With HSE06+BSE, we obtain for AgInSO5 (space group C2/c) a lowest direct exciton binding energy of 0.670 eV and a refractive index at λ = 589 nm from the Bethe–Salpeter equation of 1.858.
With HSE06+BSE, we obtain for ordered Cs0.2K0.4Rb0.4F (space group C2/m) a lowest direct exciton binding energy of 1.300 eV, a lowest dipole-allowed exciton energy of 6.466 eV and a refractive index at λ = 589 nm from the Bethe–Salpeter equation of 1.499.
Calculations on C10H10Cl2CdN6O2 (space group P-1) (external pressure of 2 GPa) with HSE06+BSE yield a lowest direct exciton binding energy of 1.837 eV.
With HSE06+BSE, we obtain for α-KrF2 (space group I4/mmm) (at 8 GPa) a lowest direct exciton binding energy of 3.529 eV and a lowest dipole-allowed exciton energy of 2.823 eV.
With HSE06+BSE, we obtain for SnS2O6 (space group P-3m1) a lowest direct exciton binding energy of 1.389 eV, a lowest dipole-allowed exciton energy of 3.699 eV, a threshold energy for strong absorption (10 per micrometer) of 3.516 eV, a reflectivity at 589 nm of 9.758 % and an index of refraction at 589 nm of 1.909.
Experiment gives AgCN (R3m) a refractive index of 1.94 (at 589 nm, greatest principal value). Calculations on AgCN (space group R3m) with G0W0+BSE yield a lowest direct exciton binding energy of 1.003 eV, a lowest dipole-allowed exciton energy of 5.012 eV and a refractive index at λ = 589 nm from the Bethe–Salpeter equation of 1.883.
With HSE06+BSE, we obtain for SiHF3 (space group P6_3) (external pressure of 8 GPa) a lowest direct exciton binding energy of 2.498 eV, a lowest dipole-allowed exciton energy of 8.071 eV and a refractive index at λ = 589 nm from the Bethe–Salpeter equation of 1.542.
With HSE06+BSE, we obtain for ordered Mg0.75Zn0.25O (space group Imm2) a lowest direct exciton binding energy of 0.581 eV and a refractive index at λ = 589 nm from the Bethe–Salpeter equation of 1.817.
Calculations on rubidium scandium cadmium fluoride (RbScCdF6) (space group P312) with HSE06+BSE yield a lowest direct exciton binding energy of 2.280 eV, a lowest dipole-allowed exciton energy of 5.034 eV and a refractive index at λ = 589 nm from the Bethe–Salpeter equation of 1.516.
Calculations on tin hydride (SnH4) (space group C2/c) with G0W0+BSE yield a lowest direct exciton binding energy of 1.014 eV, a lowest dipole-allowed exciton energy of 6.998 eV and a refractive index at λ = 589 nm from the Bethe–Salpeter equation of 1.759.
Calculations on C8H2F4O4 (space group C2/m) (external pressure of 4.5 GPa) with HSE06+BSE yield a lowest direct exciton binding energy of 2.605 eV, a lowest dipole-allowed exciton energy of 3.161 eV and a refractive index at λ = 589 nm from the Bethe–Salpeter equation of 1.772.
Calculations on Sr2HgO2Cl2 (space group C2/m) (+0.5% (001) biaxial strain) with HSE06+BSE yield a lowest direct exciton binding energy of 1.405 eV, a lowest dipole-allowed exciton energy of 4.577 eV and a refractive index at λ = 589 nm from the Bethe–Salpeter equation of 1.973.